Simulation summary

Mg2Rh4AlGe (space group P4/mmm) by DFT (r2SCAN) -> field gradient Vzz (Ge) 0.47 ×10²¹ V/m², field gradient's asymmetry (Ge) 0.00, quadrupole coupling size (Ge) 2.21 MHz, highest NQR line (Ge) 0.368 MHz
CoPtGa2O6 (space group I212121) by r2SCAN+U -> volume 10.9 Å³/atom
Li8PuO6 (space group R-3) by DFT (r2SCAN) -> electron mass (in the ab plane) 12 m_e, electron mass (along c) 4.4 m_e
LaAgAl3 (space group I4mm) by DFT (r2SCAN) -> resistivity times mean free path along worst axis 26.0 ×10⁻¹⁶ Ω m²
Sr3CoScO6 (space group R-3c) by r2SCAN+U -> bulk modulus 130 GPa
GaAl3B4CN7 (space group P1), dopants on mutually distant sites by DFT (r2SCAN) (remark: doubtful: the cells may differ in a second way, such as a distortion that only some of them made, so their differences needn't come from the stated change) -> computed widest gap near the Fermi level 2.410 eV, computed gap between filled and empty levels 0.000 eV
SrPd2Bi2 (space group P-1), neutral Pd vacancy (9-fold site), 30-atom supercell, elemental reference states by r2SCAN+D3(BJ) -> formation energy 0.87 eV
Sc3HfOs8(01-13) slab (space group P3m1) by DFT (r2SCAN) -> surface energy 2.62 J/m2
HP-clinoenstatite MgSiO3 by DFT (r2SCAN) -> formation energy -3.06 eV/atom; vs measured: MgSiO3 (enstatite, Pbca): formation enthalpy -1545.6 kJ/mol, or -3.2038 eV/atom (298.15 K)
Mg4Au5Ge (space group P4/mmm) by DFT (r2SCAN) -> unscreened plasma energy of free electrons 6.69 eV, least unscreened plasma energy over polarisations 5.90 eV, lowest plasmon 8.92 eV, plasmonic quality −ε1/ε2 at 633 nm 1.3, sunlight absorbed by an opaque piece 19 %, daylight through a 10 nm film 19 %
Ti4MoNi3 (space group P4/mmm), (201) surface, no spin by DFT (r2SCAN) -> surface energy 2.08 J/m2
CrAsTe4 (space group P2/m) by r2SCAN+rVV10 -> density 6.55 g/cm³
L12 CrPt3(311) slab, 4.7 Å thick by vdW-DF-cx (remark: doubtful: it includes the strain energy of another functional's geometry) -> surface energy 2.65 J/m2
Ta2FePtSn2 (space group I-42d) by DFT (r2SCAN) -> field gradient Vzz (Ta) 3.02 ×10²¹ V/m², field gradient's asymmetry (Ta) 0.91, quadrupole coupling size (Ta) 232 MHz, highest NQR line (Ta) 45.2 MHz, field gradient Vzz (Fe) 0.79 ×10²¹ V/m², field gradient's asymmetry (Fe) 0.00
MgHf2S4 (space group Fd-3m) by DFT (r2SCAN) -> volume 21.1 Å³/atom
BaErAgS3 (space group C2/m) by DFT (r2SCAN) -> hole mass (along b) 0.38 m_e, hole mass (along c) 0.76 m_e, hole mass (normal to the bc plane) 18 m_e